DFT (r2SCAN) run on strontium indium gallium fluoride (SrInGaF6) (space group P312, #149) finished: mean Sr Bader volume = 18.0 Å3, mean In Bader volume = 31.4 Å3, mean Ga Bader volume = 6.5 Å3, mean F Bader volume = 17.1 Å3
DFT (r2SCAN) run on intermetallic MgHfPdAu (space group F-43m, #216) finished: formation enthalpy = -0.6 eV per atom
r2SCAN+rVV10 with HSE06 band edges run on SrCaTeSe (space group R3m), N on Se's site (remark: further charges may be stable) finished: 0–0 transition energy for electron capture starting from charge state 0 = 1.71 eV, lattice relaxation energy for electron capture by the 0 charge state = 0.59 eV, mean phonon energy of the q → q − 1 electron-capture transition with q = 0 = 20 meV, lower bound on the Huang–Rhys factor S for electron capture in charge state 0 = 30.0, classical barrier height E_b for radiationless electron capture at defect charge 0 = 0.54 eV, PL band maximum ħω_max for radiative capture of a CBM electron in charge state 0 = 1.13 eV
DFT (r2SCAN) run on SrCaPd5Ge2 (space group P4/mmm) finished: plasma frequency = 4.30 eV, √⟨v_F²⟩ = 5.36 ×10⁵ m/s, bulk resistivity × electron mean free path = 15.7 ×10⁻¹⁶ Ω m², ω_p,min = 4.29 eV, ω_p,max = 4.32 eV, ρ_0λ along the best axis = 15.1 ×10⁻¹⁶ Ω m²
r2SCAN+rVV10 run on TiV2Se4S2 (space group P3m1, #156) finished: μ_0M_s = 0.12 T, spin polarisation at the Fermi level = 7 %
r2SCAN+rVV10 run on bilayer AgC2N2H2S2Cl (remark: this method failed a lab check: normal stiffness) finished: layer-breathing force constant per unit area (K_z) = 43.7 GPa/nm
DFT (r2SCAN) run on Ag3GeP7 (space group P21/m) finished: E_above_hull = 0.0 meV atom⁻¹, cohesive energy (E_coh) = 3.35 eV per atom, mass density = 4.82 g/cc
DFT (r2SCAN) run on intermetallic Ca3Al2Sn4 (space group C2/m, #12) finished: K_0 = 44 GPa
hybrid DFT (HSE06) run on Ba2SrWO6 (space group C2/m) finished: calculated direct gap E_g^dir = 4.45 eV, calculated electronic band gap E_g with SOC included = 4.30 eV, calculated smallest same-k valence-to-conduction gap with SOC = 4.43 eV
strained cells' stresses (r2SCAN) run on silver zinc indium telluride (AgZn2InTe4) (space group I-42m, #121) finished: longitudinal modulus used as AMSET input = 71 GPa
DFT (r2SCAN) run on Ti3Ir3Ge2Si (space group P-62m) finished: reflectance at 450 nm = 49 %, reflectance at 550 nm = 51 %, reflectance at 633 nm = 52 %, reflectance at 650 nm = 52 %
r2SCAN+SOC run on YAG (yttrium aluminium garnet), electron transport finished: absolute Seebeck coefficient S(T = 600 K) at doping level N = 1e+18 cm⁻³ = -597 μV K⁻¹, absolute Seebeck coefficient S(T = 600 K) at doping level N = 1e+19 cm⁻³ = -400 μV K⁻¹, absolute Seebeck coefficient S(T = 600 K) at doping level N = 1e+20 cm⁻³ = -210 μV K⁻¹, absolute Seebeck coefficient S(T = 600 K) at doping level N = 1e+21 cm⁻³ = -52 μV K⁻¹
DFT (r2SCAN) run on Y2GaAlC (space group P4/mmm) finished: 4d-projected local density of states at the Fermi level per eV per yttrium atom = 0.27, 4s-projected local density of states at the Fermi level per eV per gallium atom = 0.015, 4p-projected local density of states at the Fermi level per eV per gallium atom = 0.22, 3p-projected local density of states at the Fermi level per eV per aluminum atom = 0.14, 2p-projected local density of states at the Fermi level per eV per carbon atom = 0.078
DFT (r2SCAN) run on AgNb(PO4)2 (space group C2/m, #12) (remark: elastically unstable) finished: elastic tensor component C46 = 23.6 GPa
r2SCAN with HSE06 band edges run on defect chalcopyrite HgAl2Se4, Se_{Al} defect, site multiplicity 2, Wyckoff letter b, coordinates 0, 0, 0.5 (remark: further charges may be stable) finished: PL band width W(300 K) for hole capture by the 0 state = 0.42 eV
r2SCAN+SOC run on Se2S (space group C2, #5), electron transport finished: absolute Seebeck coefficient S(T = 600 K) at doping level N = 1e+18 cm⁻³ = -618 μV K⁻¹, absolute Seebeck coefficient S(T = 600 K) at doping level N = 1e+19 cm⁻³ = -422 μV K⁻¹, absolute Seebeck coefficient S(T = 600 K) at doping level N = 1e+20 cm⁻³ = -240 μV K⁻¹, absolute Seebeck coefficient S(T = 600 K) at doping level N = 1e+21 cm⁻³ = -116 μV K⁻¹